Compound  Space group  Case  Theory  Remark  N_unpaired (excluding 4f, q = 0)  N_unpaired (excluding 4f, q = -1)  N_unpaired (excluding 4f, q = -2)
CsTbZnSe3  Cmcm  Cs on Tb's site  r²SCAN+rVV10 with HSE06 band edges  further charges may be stable  0.00  1  0.00